First-principles data

Formula, Symmetry, Case, Theory, Result
Pd2PtH2, P-3m1, -, r2SCAN meta-GGA, magnetic moment per atom 0.00 Bohr magnetons per atom
NbRu2Al, "P4/mmm, #123", -, SCAN, DOS near EF (about ±0.2 eV) 0.287 states/eV per atom; mean magnitude of the group velocity on the Fermi surface 4.591 10⁵ m/s
La3Ga, "Pm-3m, #221", -, r2SCAN with the coupling to phonons, Sommerfeld constant γ from r2SCAN 74.66 mJ/(mol K²)
TaNCl, "Pmmn, #59", compare: mixture, LDA against the same mixture, E(compound) − E(competing-phase mixture) in DFT-LDA 35 meV per atom